Simulation summary

compound & space group & system & functional & r2SCAN-calculated critical temperature for superconductivity at an electron doping level of 0.1 per atom [K] & superconducting T_c from an anisotropic r2SCAN calculation with 0.1 extra electrons/atom [K] & electron-phonon coupling strength calculated with r2SCAN for 0.1 added electrons per atom & logarithmic average phonon frequency ω_log at a doping of 0.1 electrons per atom in r2SCAN [meV] \\
\hline
BaP₃ & C2/m & carriers: electrons, per-atom: 0.1 & DFT (r2SCAN) & 20.8 & 21.4 & 1.38 & 15.5 \\